Simulation summary

crystal	space group	case	functional	remark	result
Au3PtCa2Ge4	P-4m2, tetragonal	-	r²SCAN	-	interband ε2 (3 eV) 9.3; interband ε2 (5 eV) 7.1
Li2RhGa	F-43m	neutral Li vacancy (next to 4 Ga and 4 Li), 32-atom cell	PBEsol+DMFT	-	largest lasting moment of a d shell in the paramagnet 0.048 μB; largest instantaneous moment of a d shell 1.110 μB
Fe2LaSi2	I4/mmm, tetragonal	-	HISS	-	computed band gap 0.00 eV
Sc2PTe	R-3m, rhombohedral	-	r²SCAN	-	bulk modulus 84 GPa
rock-salt TaC	-	dilute Sb solute	r²SCAN	it replaces Ta	heat of solution at saturation 4.73 eV; change of volume 4.7 Å³ per solute atom
Cu4Y3Si4	Immm, orthorhombic	-	r²SCAN	-	electrons per atom (filled shells, Y 4d) 2.2; band centre from the Fermi level (filled shells, Y 4d) -2.47 eV; electrons per atom (filled shells, Cu 3d) 9.7; band centre from the Fermi level (filled shells, Cu 3d) -3.65 eV; electrons per atom (filled shells, Si 3p) 3.3; band centre from the Fermi level (filled shells, Si 3p) -2.99 eV
NaScCu2Cl6	R-3	-	r²SCAN	-	volume 22.7 Å³ per atom
La2Ir5AlB2	P4/mbm	-	r²SCAN	-	states at the Fermi level per eV per atom of its element (La 5d) 0.12; states at the Fermi level per eV per atom of its element (La 4f) 0.020; states at the Fermi level per eV per atom of its element (Ir 5d) 0.33; states at the Fermi level per eV per atom of its element (Al 3p) 0.078; states at the Fermi level per eV per atom of its element (B 2p) 0.11
Zn3HgO4	Pmn21, orthorhombic	copper substitutional on zinc	the study of a defect (r2SCAN, against HSE06's band edges)	-	defect's formation energy in mid-gap, under the growth that favours it 0.51 eV; defect's formation energy in mid-gap on its cheapest site, under the growth that favours it 0.42 eV
KSbO5H4	P-1, triclinic	-	r2SCAN shifted to the HSE06 gap	-	refractive index at 589 nm (nearly perpendicular to the bc plane) 1.63; refractive index at 589 nm (at 19° from b) 1.64; refractive index at 589 nm (at 12° from c) 1.65
K2NaIrO6	Fm-3m	-	r2SCAN shifted to the HSE06 gap	-	refractive index at long wavelengths 2.68; electronic permittivity 7.19; refractive index at 589 nm 4.02; onset of direct absorption at 1 per μm 1.57 eV; computed onset above band gap 0.33 eV; onset of direct absorption at 10 per μm 2.20 eV
Zr3Lu4O10SCl2	Pm, monoclinic	-	r2SCAN+rVV10	-	net moment 0.00 μB per atom
TaSrF7	P21/m, monoclinic	lanthanum substitutional on strontium, optimal growth conditions for forming the defect	r2SCAN with HSE06 band edges	further charges may be stable; Its formation energy is below zero at every Fermi level, so either the crystal takes up this defect in bulk, or a competing phase that would limit it isn't listed	formation energy with Fermi level in mid gap -2.28 eV
CsCl-type RuV	-	(111) slab, terminated by Ru over V and, on the other side, terminated by V over Ru	r²SCAN	-	mean surface energy 2.79 J/m²; mean tensile surface stress averaged over directions 2.0 N/m
In2MgAs2	P63/mmc, hexagonal	-	r²SCAN	-	unscreened plasma energy of free electrons 1.85 eV; least unscreened plasma energy over polarisations 1.54 eV; lowest plasmon 0.58 eV; interband onset 1.14 eV; width of clear window above plasmon 0.56 eV; sunlight absorbed by an opaque piece 60 %
Mg3Zn2Te5	Cm	on the lattice of Cd3Zn2Te5	HSE	-	computed band gap 2.73 eV
Ag2RuSc3	P4/mmm, tetragonal	-	r²SCAN	-	lowest optical phonon at the zone centre (negative if imaginary) 76.04 cm⁻¹
PtSi3As2	P1	-	r²SCAN	signs depend on the cell's orientation	piezoelectric strain coefficient (d31) -0.6 pC/N; piezoelectric strain coefficient (d32) -0.5 pC/N; piezoelectric strain coefficient (d33) 1.4 pC/N; piezoelectric strain coefficient (d34) -3.3 pC/N; piezoelectric strain coefficient (d35) 0.6 pC/N; piezoelectric strain coefficient (d36) 0.0 pC/N
Al2Ga2BAs5	P1, triclinic	ordered P1 structure with 63% unlike-atom pairs	MACE-MPA-0+D3(BJ) (machine-learned potential)	-	bulk modulus 80 GPa
IrCoHf2Zr2Si4	C222, orthorhombic	-	BEEF-vdW	-	net moment 0.13 μB per atom
Ca3SbO6	R-3, rhombohedral	-	r²SCAN	-	mean Bader basin volume (Ca) 12.2 Å³; mean Bader basin volume (Sb) 8.9 Å³; mean Bader basin volume (O) 16.4 Å³
TiNiCsOF5	Imma, orthorhombic	-	r2SCAN+U	-	electron density of states mass 6.8 m_e; effective density of conduction states at 300 K 4.5e+20 per cm³; distance to the next conduction band of its spin 0.00 eV; hole mass 5.2 m_e; hole density of states mass 8.7 m_e; effective density of valence states at 300 K 6.4e+20 per cm³
GaSb–InAs0.5625Sb0.4375 heterointerface on a (001) GaSb substrate	-	-	HSE06 + SOC	a layer has next to no gap	electron barrier from the first layer into the second -0.681 eV; hole barrier from the first layer into the second 0.131 eV; computed first layer's gap 0.589 eV; computed second layer's gap 0.0393 eV
NpSr2Cs2S6	C2/m, monoclinic	-	r2SCAN+rVV10	-	electron density of states mass 4.3 m_e; effective density of conduction states at 300 K 2.2e+20 per cm³; distance to the next conduction band of its spin 0.03 eV; hole mass 2.5 m_e; hole density of states mass 2.6 m_e; effective density of valence states at 300 K 1.1e+20 per cm³
ZrMoCr4	F-43m	-	r²SCAN	The state that began with all its spins parallel has lost its moments, and lies 2.7 meV per spin above this order in r2SCAN, which is far less than parallel spins do in the model. So its spins don't follow the model, and none of these values can be relied on	mean spins with what they induce (Cr) 0.78 μB
CuY4Ge8	Pmm2, orthorhombic	-	r²SCAN	-	states at the Fermi level 0.32 per eV per atom
PtRb2C2	P-3m1, trigonal	(21-30) slab	r²SCAN	-	surface energy 0.36 J/m²
MnCa2O3Cl	P4/nmm, tetragonal	-	r2SCAN+U+rVV10	-	computed band gap 1.41 eV
2H-CuScO2	P63/mmc	Zr on Sc's site	r2SCAN with HSE06 band edges	-	emission width at 300 K (hole capture at charge -1) 0.53 eV
Sn3Hg2Ac2	Cmmm, orthorhombic	-	r²SCAN	-	volume 30.5 Å³ per atom
ZnNiLa	C2/m, monoclinic	-	r²SCAN	-	bulk modulus 61 GPa
Ge3SiO8	P-421m, tetragonal	-	r²SCAN	-	density 5.78 g/cm³; energy above competing phases 52 meV/atom; cohesive energy 5.28 eV/atom